Computed values

BLYP gives BaZnF4 (Cmc21) a unit cell volume (24 atoms) of 388.8 Å³ and a volume per atom of 16.20 Å³.

MACE-MPA-0+D3(BJ) (machine-learned potential) gives BiSbOS₂ (#36) a unit cell volume of 426.5 Å³ and a number of formula units Z of 4.

PBE0 gives RuNi₂Li₃O₆ (#5) a unit cell volume of 212.4 Å³ and a number of atoms in the cell of 24.

DFT-r2SCAN predicts that Al₂ScB₆ (#191) has a unit cell volume of 80.10 Å³ and a number of formula units Z of 1.

DFT-PBEsol gives AgMgRbTe₂ (#119) a unit cell volume (Z = 2) of 307.6 Å³.

DFT-PBE predicts that AlSc₅N₆ (#12) has a unit cell volume of 264.3 Å³ and a number of atoms in the cell of 24.

revPBE predicts that Au₂Ti (#139) has a unit cell volume (6 atoms) of 105.1 Å³.

r²SCAN+D3(BJ)-ATM gives Pd₂YSi (#194) a unit cell volume (8 atoms) of 142.5 Å³.

PET-OMat-S (machine-learned potential) predicts that YHfPt4Ga2 (P-6m2) has a unit cell volume of 145.6 Å³, a number of formula units Z of 1 and a volume per atom of 18.20 Å³.

DFT-r2SCAN gives β-Ag2Te (P21/c) a unit cell volume of 276.7 Å³ and a number of formula units Z of 4.

rVV10 gives LuSbCl₆ (#5) a unit cell volume (16 atoms) of 466.5 Å³.

DFT-r2SCAN gives Mn2Ru (Pnma) a unit cell volume of 164.9 Å³, a number of atoms in the cell of 12 and a volume per atom of 13.74 Å³.